Calculated properties

With r2SCAN+rVV10, we obtain for Ni2LaCaSi4 in Amm2, #38 (external pressure of 6 GPa) an atomic volume of 16.4 Å³ per atom.
Calculations on SnAl2Ag3Sr6 in C2, #5 with PBEsol yield an atomic volume of 31.7 Å³ per atom.
Calculations on Cd2STe in I41/amd, #141 with r²SCAN yield an atomic volume of 24.3 Å³ per atom.
With r²SCAN, we obtain for Zr6GaN4 in Cmcm, #63 an atomic volume of 14.3 Å³ per atom.